Computed values

1. Cs2NaCoF6 (Fm-3m, no. 225): PBEsol (remark: other calculations of this phase find no net moment) magnetic moment 4.0 μB per formula unit